According to r2SCAN+rVV10, BaMgSbH in P3m1 has a CBM effective mass of 0.39 m_0.
According to r2SCAN, Ruddlesden-Popper Ba₂SnO₄ (under biaxial strain of -0.8% in the (001) plane) has a computed smallest direct gap of 3.844 eV.